As measured, Na2O (anti-fluorite, Fm-3m) has a formation enthalpy of -99.4 kcal/mol (298 K). When disodium oxide [Fm-3m] (non-spin-polarized) is calculated with r²SCAN+U, the formation energy is -1.4 eV per atom.
We ran PET-OMat-S (machine-learned potential) on LiBa2CuSb2 [P-6m2] and found that its formation energy is -0.8 eV per atom.
We ran r²SCAN+U on PbMn2F6 [Pmn21] and found that its formation energy is -2.8 eV per atom.
We ran DFT-r2SCAN on Pd8Au2Al [C2/m] and found that its formation energy is -0.3 eV per atom.